Formula; Symmetry; Functional; Strongest infrared line wavenumber [1/cm]; IIR of the strongest band [km/mol]; sum of infrared (IR) band intensities [km/mol]; ωLO,max [1/cm]
BiO6SbV; C2/c; r²SCAN+U and HSE06; 391; 1619; 12093; 747